Simulation summary

r2SCAN+rVV10 run on AuSbS3 (space group P21/c) finished: antimony electric field gradient (Vzz) = -32.0 ×10²¹ V/m², EFG asymmetry parameter η at the Sb site = 0.20, magnitude of CQ(Sb) = 420 MHz, maximum antimony nuclear quadrupole resonance (NQR) frequency = 125 MHz
r2SCAN+rVV10 run on Cs2Y2PaSe6 (space group C2/m, No. 12), 300 K finished: phonon frequency at 50% of cumulative κ_lat (grain size 100 nm) = 44 cm^-1, phonon frequency at 90% of cumulative κ_lat (grain size 100 nm) = 164 cm^-1
SOGGA run on Pt5Cu2Al7 (space group Cmmm), -1.6% biaxial strain in the (001) plane (remark: doubtful) finished: strain energy = 4.473 meV per atom
r2SCAN meta-GGA run on In5PN2Sb2 (space group C2/m) (remark: doubtful: it relaxed to a cell whose proportions differ from the given one's by over 8%) finished: softest optical mode frequency at q = 0 (negative if unstable) = -64.04 cm^-1
r2SCAN with HSE06 band edges run on La5Si3/CdS(10-10) interface (remark: this method failed its lab check) finished: n-type Schottky barrier = -0.15 eV, p-type Schottky barrier = 2.32 eV
r2SCAN meta-GGA run on Ta5Ga4 (space group P6_3/mcm, No. 193) finished: ε″ (interband, 0.5 eV) = 60, ε″ (interband, 0.75 eV) = 44, ε″ (interband, 1 eV) = 36, ε″ (interband, 1.25 eV) = 33, ε″ (interband, 1.5 eV) = 29, ε″ (interband, 2 eV) = 22
rVV10 run on TiMo4S8Se2 (space group Cm, No. 8), two-dimensional (2D) nanosheet, N = 2 layers finished: cleaving energy = 0.5 J m-2
r2SCAN meta-GGA run on NaSm(SeO3)(SeO4) (space group P2_1/c, No. 14) (remark: 4f levels left out) finished: ∂Eg/∂p = 63.0 meV/GPa, theoretical hydrostatic deformation potential of the gap (dE_g/dlnV) = -3.05 eV, theoretical aV (lowest direct gap) = -3.05 eV, bulk modulus (K) = 48.4 GPa
r2SCAN+U run on Bi2MnRuO8 (space group Cmmm) finished: C11 = 340 GPa, C12 = 8.0 GPa, C13 = 152 GPa, C22 = 307 GPa, C23 = 88.5 GPa, C33 = 317 GPa
r2SCAN+rVV10 run on YTe2 (space group P4/nmm, No. 129) finished: formation energy per atom = -1.4 eV atom⁻¹
HSE06 with spin-orbit coupling run on SrSn2Sb2 (space group R-3m) finished: SOC-included electronic gap at the HSE06 level = 0.00 eV, signed inversion gap at the HSE06 level (positive if normal, negative if inverted) = -0.09 eV, topological gap (HSE06) = 0.00 eV
PBEsol+D3(BJ)-ATM run on AlGaTe5 (space group I-4, No. 82) finished: K0 = 32 GPa